{"formula": "Y2SrSe4", "sg": "#10", "xc": "HSEsol", "unit cell volume [Å³]": 206.0, "number of atoms in the cell": 7}
{"formula": "AlGaPt", "sg": "#216", "xc": "r²SCAN", "unit cell volume [Å³]": 206.9, "number of atoms in the cell": 12}
{"formula": "Al4Ga6AsN3P6", "sg": "#5", "xc": "PET-OMAD-S (machine-learned potential)", "unit cell volume (40 atoms) [Å³]": 684.4, "volume per atom [Å³]": 17.11}
{"formula": "TiLa2N2Se2", "sg": "#139", "xc": "r²SCAN", "unit cell volume (Z = 2) [Å³]": 264.1, "volume per atom [Å³]": 18.86}
{"formula": "Ti5Ta2Si2N10", "sg": "R-3m", "xc": "r²SCAN", "unit cell volume (hexagonal axes, 57 atoms) [Å³]": 574.0}
{"formula": "RbGeCl3", "sg": "P21/m", "xc": "r²SCAN+rVV10", "unit cell volume (10 atoms) [Å³]": 295.7}
{"formula": "C14H9IN2", "sg": "#2", "xc": "r²SCAN+rVV10", "unit cell volume (Z = 2) [Å³]": 578.8, "volume per atom [Å³]": 11.13}
{"formula": "ZnRu3Ta8", "sg": "#123", "xc": "PBEsol", "unit cell volume (12 atoms) [Å³]": 194.7}
{"formula": "NaK2P", "sg": "#186", "xc": "LDA", "unit cell volume [Å³]": 232.6, "number of formula units Z": 2, "volume per atom [Å³]": 29.07}
{"formula": "ordered IrGe0.25Si0.75", "sg": "#146", "xc": "PBE", "unit cell volume (hexagonal axes, 24 atoms) [Å³]": 333.7}
{"formula": "Cd2Sb3Br", "sg": "#15", "xc": "r²SCAN+rVV10", "unit cell volume (24 atoms) [Å³]": 769.4}
{"formula": "InBP2", "sg": "#160", "xc": "PBEsol", "unit cell volume (hexagonal axes) [Å³]": 214.3, "number of formula units Z": 3}